First-principles data

## K2SnBrClI4 (space group I4mm)
PET-MAD-S 1.6 (machine-learned potential) results
volume of the unit cell: 689.6 Å³
number of formula units Z: 2